Simulation summary

DFT-r2SCAN gives CuMn2F9 (space group C2/m) a Curie temperature of 250 K.